- KSi2N3 (space group P2_1/c): r²SCAN+rVV10 total spin moment 0.00 μB per formula unit
- ZnMgNF (space group P4/mmm): DFT (r2SCAN) total spin moment 0.00 μB per formula unit
- Mo2PuNaO8 (space group I-4): DFT (r2SCAN) total spin moment 5.00 μB per formula unit
- CdSbP (space group C2): r²SCAN+rVV10 total spin moment 0.00 μB per formula unit
- Ga4Ni2O9 (space group Pbam): DFT (r2SCAN) (remark: another spin order may be lower) total spin moment 3.71 μB per formula unit
- Co9YSi4 (space group I4/mcm): DFT (r2SCAN) total spin moment 10.05 μB per formula unit
- CuLi2SiS4 (space group Pmn2_1): DFT (r2SCAN) total spin moment 0.00 μB per formula unit
- YIrSi (space group Pnma): DFT (PBE) total spin moment 0.00 μB per formula unit
- Ga2RhV (space group P4/mmm): DFT (r2SCAN) total spin moment 0.00 μB per formula unit
- ZnBaSbF (space group P4/nmm): hybrid DFT (HSE06) total spin moment 0.00 μB per formula unit
- CdAs2 (space group P4_12_12): r²SCAN+rVV10 total spin moment 0.00 μB per formula unit
- CaO (space group P4_2/mnm): DFT (r2SCAN) total spin moment 0.00 μB per formula unit
- AlMg2Ge2P5 (space group I-4): DFT (r2SCAN) total spin moment 0.00 μB per formula unit
- TaS2 (space group P6_3mc): r²SCAN+rVV10 total spin moment 0.00 μB per formula unit
- Bi2IrO5(O2) (space group P1): r²SCAN+rVV10 total spin moment 0.04 μB per formula unit
- In4Se3S3 (space group I4_1md): DFT (r2SCAN) total spin moment 0.00 μB per formula unit
- Sn4Er4CaTe11 (space group P-1): DFT (r2SCAN) (remark: 4f moments left out) total spin moment 0.00 μB per formula unit
- SiB2N3 (space group P-6): DFT (r2SCAN) total spin moment 0.00 μB per formula unit
- Ni2Ir5Fe2 (space group C2/m): hybrid DFT (HSE06) (remark: not the ground state) total spin moment 10.41 μB per formula unit
- Ni6Zr3Si2 (space group Im-3m): DFT (r2SCAN) total spin moment 0.9 μB per formula unit
- Fe9Mn2V6B5 (space group Cm): DFT (PBE) (remark: another spin order may be lower) total spin moment 5.10 μB per formula unit
- Na3SbTe3 (space group P213): r²SCAN+rVV10 total spin moment 0.00 μB per formula unit
- FeSO4F (space group C2/c): r²SCAN+U total spin moment 0.00 μB per formula unit
- Co4N (space group Pm-3m): revTPSS total spin moment 6.38 μB per formula unit
- Mg17CdAl11 (space group Cm): DFT (r2SCAN) total spin moment 0.00 μB per formula unit
- Na2H4Te2O7 (space group P-1): DFT (r2SCAN) total spin moment 0.00 μB per formula unit
- InHgPSe (space group R3m): r²SCAN+rVV10 total spin moment 0.00 μB per formula unit
- TlSbSeS (space group R3m): DFT (PBE) total spin moment 0.00 μB per formula unit
- Th2Se3S (space group Pmc2_1): r²SCAN+rVV10 total spin moment 0.00 μB per formula unit
- Nb2Ti3CN4 (space group C2/m): DFT (r2SCAN) total spin moment 0.00 μB per formula unit
- SnZnAsP (space group I2_12_12_1): r²SCAN+rVV10 total spin moment 0.00 μB per formula unit
- GaZnIr4KAs2 (space group P4/mmm): DFT (r2SCAN) total spin moment 0.00 μB per formula unit